First-principles data

[r²SCAN] Pt6Y2Si in C2/m: shear modulus = 58.7 GPa, tensile modulus = 159 GPa, ν = 0.35, D_calc = 14.4 g cm⁻³, bulk modulus (K) = 176 GPa, Ranganathan–Ostoja-Starzewski anisotropy index = 0.98
[r²SCAN] Al2ZnPt9 in P4/mmm: enthalpy of formation = -0.60 eV atom⁻¹
[r²SCAN] GaCoMnTi in F-43m (remark: doubtful): average DOS within approximately ±0.4 eV of the Fermi level = 0.913 states/eV per atom, electron spin polarization in an energy window around E_F = -41.38 %, largest local spin magnetic moment μ_spin = 3.192 μ_B
[r²SCAN] YMgPdIn in F-43m: Fermi-level density of states = 0.51 per eV per atom
[r²SCAN] PtLaF7 in P2_1/c: hole effective mass perpendicular to the bc plane = 6.2 m₀, hole effective mass along b = 11 m₀, hole effective mass along [001] = 13 m₀
[r²SCAN] Zr3P in Pnma: partial DOS of Zr 4d states at E_F per eV and Zr atom = 0.93, partial DOS of P 3p states at E_F per eV and P atom = 0.091
[PBEsol] Ru5Cu3V in Imm2 (remark: doubtful: the cell and its end members may not have kept one structure): enthalpy of mixing ΔH_mix from the I4/mmm end members VRu8 and VCu8 = 16.43 meV atom⁻¹
[r²SCAN] Zr2S in Cmcm: average DOS within approximately ±0.4 eV of the Fermi level = 0.480 states/eV per atom
[r²SCAN] Al2PdIrFe2Ti2 in P-4m2: unsigned quadrupole coupling constant (QCC) of Pd = 14.3 MHz, highest nuclear quadrupole resonance frequency of palladium = 4.09 MHz, V_zz(Al) = 0.36 ×10²¹ V/m², η_Q(Al) = 0.76, unsigned quadrupole coupling constant (QCC) of Al = 1.29 MHz, highest nuclear quadrupole resonance frequency of aluminum = 0.355 MHz
[HSE06 with spin–orbit coupling] Cu2GaBS4 in I-4, holes: Seebeck coefficient α for a doping density of 1e+18/cm³ at 300 K = 597 uV/K, Seebeck coefficient α for a doping density of 1e+19/cm³ at 300 K = 401 uV/K, Seebeck coefficient α for a doping density of 1e+20/cm³ at 300 K = 222 uV/K, Seebeck coefficient α for a doping density of 1e+21/cm³ at 300 K = 98 uV/K
[HSE06] quartz-type boron arsenate in P3_121, interstitial H atom (H(i)): (-/+) level relative to the valence band maximum = 4.02 eV, (-/+) level's depth below the conduction band minimum = 2.54 eV
[r²SCAN] Be13Eu in Fm-3c: bulk modulus = 103 GPa